First-principles data

Compound  Symmetry  Functional  Fe orbital moment for magnetization along the b axis [μ_B]
BCFe2Sc  Cmcm  r2SCAN with spin–orbit coupling  0.046